At the r2SCAN level, MnPdAu (Cmmm) shows a net moment of 0.00 μB/formula unit. At the PBEsol level, WVS2Se2 (P3m1) (remark: another spin order may be lower) shows a total magnetic moment per formula unit of 0.67 Bohr magnetons. At the r2SCAN level, indium(III) nitride (InN) (R3m) shows a total magnetic moment per formula unit of 0.00 Bohr magnetons. At the r²SCAN+U level, LiFe2GaRh2O8 (P212121) shows a total magnetic moment per formula unit of 0.00 μB. According to r²SCAN+rVV10, Cs2Li6Sb2Te (R-3m) has a magnetic moment of 0.00 μB/formula unit. At the r²SCAN+SOC level, YCo2P2 (I4/mmm) (remark: other calculations of this phase find no net moment) shows a total magnetic moment of 1.61 μB per formula unit. According to r²SCAN+rVV10, CoPt7 (Fm-3m) has a net magnetic moment of 4.60 μB per formula unit. According to PBEsol, MoCo5PtAl (Amm2) (remark: another spin order may be lower) has a net moment per formula unit of 3.33 μB. At the r2SCAN level, FeCoSn (P3m1) (remark: another spin order may be lower) shows a magnetic moment per formula unit of 3.34 μB. At the r²SCAN+rVV10 level, BaAg2SiTe4 (I222) shows a total magnetic moment per formula unit of 0.00 μB. At the PBEsol+SOC level, Ag4Fe2Sn2Se7S (Pm) shows a total magnetic moment per formula unit of 0.00 Bohr magnetons. At the HSE06 level, silver bismuth tungstate (AgBiW2O8) (C2/m) shows a total spin moment per formula unit of 0.00 μB. At the r2SCAN level, CsRuHgAs (Cmce) shows a total magnetic moment of 0.00 μB per formula unit. According to r²SCAN+rVV10, TlBiW2O8 (I-4) has a net moment per formula unit of 0.00 μB. According to r2SCAN, Cd4SF6 (Fd-3m) has a net magnetic moment of 0.00 μB per formula unit. According to r2SCAN, Cu3MnTe2S2 (Cmm2) has a net magnetic moment of 2.06 μB per formula unit.